Calculated properties

Within DFT-HSE06, Zn₄Se₃S (space group R3m, #160) is found to have a hole Fermi surface complexity factor (HSE06) of 1.1, a smallest principal hole effective mass (HSE06) of 0.42 mₑ, a largest eigenvalue of the HSE06 hole effective mass tensor of 3.29 mₑ, a minimum vertical separation between the two highest valence bands near the VBM (HSE06) of 0.09 eV, an assured valence-band Fermi surface complexity factor Nv*K* from HSE06 of 1.1 and an assured hole density-of-states effective mass (HSE06) of 0.64 mₑ. an orthorhombic Y₂W₃O₁₂(011) slab (space group Pbcn, #60) (terminated by 2 O (out of 3 O), with W (out of WO), O (out of WO), O, O, O, O, O (out of 3 O), O, Y₂W₂, 6 O, Y₂W₂, O, 3 O, O, O, O, O, WO, WO, O, O, O, O, 3 O and O beneath, from the bulk band edges) was studied in DFT-HSE06, where its surface ionization energy equals 9.37 eV. Within DFT-r2SCAN, BaTe₃O₇ (space group P2₁/c, #14) is found to have an average QTAIM charge of Ba of 1.71 e, an average QTAIM charge of Te of 2.34 e and an average QTAIM charge of O of -1.25 e. A neutral missing K atom (v_K) (next to 4 Bi, 3 K, 3 Na and 1 Rb) in RbK₃Na₂Bi₂ (space group P3m1, #156) (32 atoms per supercell, pure elements as reference) was studied in DFT-r2SCAN, where its defect formation energy equals 1.35 eV. Within DFT-r2SCAN, NiZnSi (space group P4/nmm, #129) is found to have a nearest-neighbour Ni–Si distance of 2.34 Å and a nearest-neighbour Zn–Si distance of 2.44 Å. Within DFT-r2SCAN, Pd₅AuSn₄ (space group Immm, #71) is found to have a Drude plasma energy ħΩ_p of 5.38 eV, a √⟨v_F²⟩ of 7.79 ×10⁵ m/s, a ρ·λ of 14.0 ×10⁻¹⁶ Ω m², a smallest principal plasma frequency of 4.29 eV, a largest principal plasma frequency of 6.27 eV and a best-axis ρλ of 10.6 ×10⁻¹⁶ Ω m². Mg replacing In (Mg_In) in Bi₃In₅S₁₂ (space group C2/m, #12) (2c position, (x, y, z) = (0, 0, 0.5), growth chemical potentials minimizing the defect's E_form) was studied in r²SCAN with HSE06 band edges, where its defect formation energy ΔHD,q (q = +1, EF = EV) equals 0.95 eV and its defect formation energy ΔHD,q (q = -1, EF = EV) equals 1.18 eV. La2Ge2Si (space group C2/m) was studied in DFT-r2SCAN, where its imaginary part of the dielectric constant due to interband transitions at 0.5 eV equals 47, its imaginary part of the dielectric constant due to interband transitions at 0.75 eV equals 36, its imaginary part of the dielectric constant due to interband transitions at 1 eV equals 29, its imaginary part of the dielectric constant due to interband transitions at 1.25 eV equals 25, its imaginary part of the dielectric constant due to interband transitions at 1.5 eV equals 25 and its imaginary part of the dielectric constant due to interband transitions at 2 eV equals 18. Within DFT-r2SCAN, K₄PoO₄ (space group P1̄, #2) is found to have a volume of 21.2 Å3/atom. MoSeS (space group P3̄m1, #164) was studied in r²SCAN + spin-orbit coupling (remark: The undoped crystal's own electrons and holes change the coefficient by 10 μV/K or more up to 10¹⁹ per cm³ at 900 K, and the second set's often at heavier doping and lower temperature too. Those values hang on the gap, and on giving electrons and holes the same relaxation time. r2SCAN usually makes a gap too narrow. HSE06 gives these bands a gap of 1.29 eV), where its undoped Seebeck coefficient at 600 K in the density-of-states scattering model equals 536 μV/K and its undoped Seebeck coefficient at 900 K in the density-of-states scattering model equals 421 μV/K. Within DFT-r2SCAN, Ru2HfSi (space group Fm-3m) is found to have an enthalpy of formation of -0.84 eV per atom. Hf₄CN (space group I4̄m2, #119) was studied in PET-OMAD-S (machine-learned potential), where its lowest Γ-point phonon frequency excluding acoustic modes (imaginary reported as negative) equals 110.9 cm-1. ErMgAg (space group P6̄2m, #189) was studied in DFT-r2SCAN, where its volume equals 22.8 Å3/atom. KNbF₆ (space group P4₂/mcm, #132) was studied in DFT-r2SCAN, where its modulus of elasticity in shear equals 3.7 GPa, its Young's modulus of elasticity equals 10.6 GPa, its Poisson's ratio equals 0.42, its mass per unit volume equals 3.05 g/cm³, its bulk modulus (K) equals 21.8 GPa and its universal anisotropy equals 5.2. Within r²SCAN with HSE06 band edges, interstitial Bi in BiVO4 (space group Pbcn) is found to have a zero-phonon line for electron capture in charge state +5 of 2.48 eV, a structural relaxation energy after a defect of charge +5 captures an electron of 0.86 eV, a mean phonon energy Eph for capture of an electron by the +5 charge state of 61 meV, a lower bound on the Huang–Rhys factor S for electron capture in charge state +5 of 14.3 and a peak photon energy emitted if electron capture by the +5 charge state is radiative of 1.61 eV. eta-W₆Co₆C was studied in DFT-r2SCAN, where its average QTAIM charge of W equals 0.56 e, its average QTAIM charge of Co equals -0.27 e and its average QTAIM charge of C equals -1.76 e.